At the HSE06 level, a substitutional tungsten impurity at the niobium site in rhombohedral LN (R3c, #161) shows an emission bandwidth at 300 K for hole capture by a center of charge 0 of 0.72 eV.
According to r²SCAN, Sc₄PdC₂ (Cmcm, #63) has a nearest-neighbour bond length d(Sc–C) of 2.28 Å and a nearest-neighbour bond length d(Sc–Pd) of 2.68 Å.
According to r2SCAN+rVV10, Fm-3m VN(100) on Fm-3m Cs2SnCl6(100) (remark: this method failed a lab check: work of separation) has a work of separation of 0.222 J m-2.
According to HSE06, a lithium–nitrogen defect pair (Li_Zn–N_O) in InGaZnO₄ (indium gallium zinc oxide) (P2/m, #10) (modeled as an ordered alloy) has a binding energy (Fermi energy at mid-gap, positive if bound) of 0.04 eV, a binding energy (Fermi energy at the conduction band edge, positive if bound) of -0.70 eV and a binding energy (neutral defects, positive if bound) of 0.43 eV.
According to r²SCAN, CaCuAl₂ (Cmcm, #63) has a density of states at the Fermi level of 0.36 per eV per atom.
At the r2SCAN+U level, PbCd₂MnO₆ (P2₁/c, #14) shows a magnitude of the Mn quadrupole coupling constant of 8.98 MHz and a maximum manganese nuclear quadrupole resonance (NQR) frequency of 2.69 MHz.
According to r²SCAN, Mg₂MnGaN₄ (Pmn2₁, #31) has a volume of 11.7 Å^3/atom.
According to AM05, Cd₃BeN₂O (P4/mmm, #123) (in the unit cell of Ca₃BeN₂O) has a D(E) averaged from about 0.2 eV below to about 0.2 eV above EF of 0.107 states/eV per atom.
According to HSE06, a hydrogen interstitial in BaZr(BO₃)₂ (barium zirconium borate) (R-3, #148) has a transition level ε(+/-) measured from the VBM of 3.67 eV and a transition level ε(+/-) measured down from the CBM of 2.39 eV.
According to r²SCAN, BaRu4Si4 (P42/n) has a nearest-neighbour bond length d(Ru–Si) of 2.31 Å and a nearest-neighbour bond length d(Ba–Ru) of 3.28 Å.
At the r²SCAN level, PdPtB (P2/m, #10) shows a D(E) averaged from about 0.4 eV below to about 0.4 eV above EF of 0.249 states/eV per atom and an energy relative to the Pmn21 ordering of -10.50 meV/atom.
According to r2SCAN+rVV10, a cubic V₃Ge (110)/orthorhombic Si₂N₂O (110) stack (remark: this method failed a lab check: work of separation) has a work of separation of 3.13 J m-2.
At the r²SCAN level, Ti₅Ta (Cm, #8) shows a DOS at EF with SOC of 1.02 per eV per atom and a cohesion energy calculated with SO coupling of 5.07 eV atom⁻¹.
At the PBEsol+DMFT level, Co2ScO6 (P-31m) shows a max. long-lived d moment (PM state) of 1.028 Bohr magnetons, a largest instantaneous d-shell magnetic moment of 1.739 Bohr magnetons and an effective mass enhancement of 2.191.
According to r²SCAN, CaAgZn (Pnma, #62) has an unscreened intraband plasma energy of 5.17 eV, a minimum principal-axis bare plasma energy ħω_p,min of 4.50 eV, a ħω of the lowest plasmon of 9.07 eV, a −ε1/ε2 at 633 nm of 0.84, a solar absorptance at zero transmittance of 27 % and a daylight transmittance of a 10 nm film of 31 %.
At the r²SCAN level, ZnAlAsS (R3m) (at 600 K) shows an intragranular κ_lat along the a axis (grain size 100 nm) of 4.5 W/m-K, a b-axis κph within one 100 nm crystallite of 4.5 W/m-K and an intragranular κ_lat along the c axis (grain size 100 nm) of 4.0 W/m-K.
According to r2SCAN with hybrid band edges, an a-LaO₀.₉₁N₀.₃₉/InGaAs₂ stack (remark: a learned potential made the glass; this method failed its lab check) has a conduction-band offset ΔEc (insulator relative to the semiconductor) of 1.502 eV and a valence-band offset ΔEv (hole barrier) of 0.777 eV.
According to HSE06, SrTi₂Nb₂O₆ (P4/mmm, #123) has a computed energy gap of 0.00 eV.
According to r²SCAN, Ca₄Ga₂N (I4₁/amd, #141) has a bulk elastic modulus of 50 GPa.
At the r2SCAN+rVV10 level, C₁₃H₁₄BrNO (P2₁, #4) shows an electron effective mass along [001] of 2.9 m0, an effective electron mass in the b direction of 8.0 m0 and an effective electron mass along a* of 22 m0.
According to r²SCAN, Cr₆MnFe (P4/mmm, #123) has a bare plasma frequency ωpl of 2.48 eV, an rms Fermi velocity ⟨v_F²⟩^(1/2) of 3.06 ×10⁵ m/s, an electrical resistivity times electron MFP of 27.6 ×10⁻¹⁶ Ω m², a lowest plasma frequency ωp of 2.35 eV, a maximum Drude plasma frequency of 2.54 eV and a product of resistivity and electron mean free path along the most favourable axis of 25.6 ×10⁻¹⁶ Ω m².
At the DD-r2SCANH with spin-orbit coupling level, La₃Ga₅SiO₁₄ (lanthanum gallium silicate) (P3, #143) shows a computed energy gap of 6.82 eV.
According to r2SCAN+rVV10, Ba₂LaAlS₅ (Cmc2₁, #36) has an E above hull of 45 meV/atom, an atomization energy per atom of 5.27 eV atom⁻¹ and a density ρ of 4.07 g/cc.
According to HSE06, Au₃Sb (Pmmn, #59) has a bandgap calculated with spin–orbit coupling (SOC) of 0.00 eV.